[rev-vdW-DF2] TaCuZn2 [P4mm], (110) surface, 7.9 Å film (remark: doubtful: it includes the strain energy of another functional's geometry): surface energy = 1.9 J/m²
[r2SCAN meta-GGA] intermetallic LiLaMg2 [P42/mmc], (111) slab: surface energy = 0.9 J/m²
[BEEF-vdW] CsCl-type AlDy, (110) slab, 5.0 Å thin film: surface energy = 0.8 J/m²
[DFT (PBEsol)] intermetallic WRhPtNi [I-4m2], (100) slab, 7.6 Å thin film: surface energy = 3.1 J/m²
[r2SCAN meta-GGA] ScCa2SbO6 [P21/c], (11-1) slab: surface energy = 1.4 J/m²
[r2SCAN+U] SrNi2As2O8 [R-3], (01-12) slab, outermost layer O, subsurface Ni: surface energy = 0.8 J/m²
[r2SCAN meta-GGA] lead samarium zirconium oxide (PbSm2ZrO7) [Imma], (100) slab: surface energy = 1.1 J/m²
[r2SCAN meta-GGA] zirconium nickel bismuth nitride (Zr36Ni11BiN12) [Pmm2], (010) slab, nonmagnetic calculation: surface energy = 2.0 J/m²
[DFT (PBEsol)] vanadium zinc nitride (V2ZnN) [Cmcm], (011) slab: surface energy = 2.2 J/m²
[r2SCAN meta-GGA] technetium nitride (Tc3N2) [R-3m], (10-17) slab: surface energy = 2.2 J/m²
[r2SCAN meta-GGA] molybdenum osmium boride (MoOsB4) [Pmma], (102) slab: surface energy = 3.5 J/m²
[r2SCAN meta-GGA] iron cobalt boride (FeCoB) [Fmmm], (110) slab: surface energy = 2.6 J/m²
[r2SCAN meta-GGA] intermetallic ScPt7 [Fm-3m], (331) slab: surface energy = 1.9 J/m²
[r2SCAN+rVV10] Ba3La2Bi3 [P63/mcm], (10-10) surface: surface energy = 0.6 J/m²
[r2SCAN meta-GGA] spinel Co2NiS4, (111) slab, outermost layer half a layer of Co, subsurface S: surface energy = 1.2 J/m²
[r2SCAN meta-GGA] strontium gallium oxide (SrGa4O7) [C2/c], (111) slab: surface energy = 1.0 J/m²
[r2SCAN meta-GGA] intermetallic RbAu [P63/mmc], (10-10) slab: surface energy = 0.2 J/m²
[optB88-vdW] titanium tantalum boride (TiTaB3) [Cmcm], (001) slab, 6.1 Å thin film (remark: doubtful: it includes the strain energy of another functional's geometry): surface energy = 3.9 J/m²
[DFT (PBEsol)] intermetallic Ir8Pt [I4/mmm], (100) slab, 8.1 Å thin film: surface energy = 3.3 J/m²
[HSE06 hybrid DFT] magnesium vanadium oxide (MgV2O6) [C2/c], (001) slab, 8.1 Å thin film: surface energy = 0.8 J/m²
[r2SCAN meta-GGA] GeSi7O16 [P3121], (0001) surface (remark: perhaps lowered by a distortion): surface energy = 2.4 J/m²
[r2SCAN meta-GGA] lanthanum silver silicide (LaAg2Si2) [I4/mmm], (101) slab, outermost layer half a layer of La, subsurface Ag: surface energy = 1.3 J/m²
[WC] intermetallic Au3In3Sn2 [Pmm2], (110) slab, 4.8 Å thin film (remark: doubtful: it includes the strain energy of another functional's geometry): surface energy = 0.7 J/m²
[r2SCAN+rVV10] ScSb3Te6 [C2/m], (001) slab: surface energy = 0.1 J/m²
[r2SCAN meta-GGA] Ba2SiO4 [Pnma], (112) surface: surface energy = 0.7 J/m²
[r2SCAN+SOC] Pd3Sn [I4/mmm], (100) surface, 6.1 Å film (remark: doubtful: it includes the strain energy of another functional's geometry): surface energy = 1.4 J/m²
[r2SCAN meta-GGA] palladium platinum selenide (PdPtSe2) [Pmmm], (001) slab: surface energy = 0.4 J/m²
[r2SCAN+U] gaspéite (NiCO3), (10-10) slab, outermost layer O, subsurface NiCO: surface energy = 1.1 J/m²
[r2SCAN meta-GGA] ordered Hf0.25Ti0.75N [Cmmm], (201) slab, outermost layer HfTi3N4, subsurface HfTi3N4: surface energy = 1.5 J/m²
[r2SCAN meta-GGA] intermetallic Cu5Zn2Al [I4/mmm], (100) slab, 5.6 Å thin film: surface energy = 1.6 J/m²
[DFT-LDA] UPt [R-3m], (11-20) surface, 5.7 Å film: surface energy = 2.0 J/m²
[r2SCAN meta-GGA] intermetallic CoNi [Pm-3m], (211) slab: surface energy = 2.1 J/m²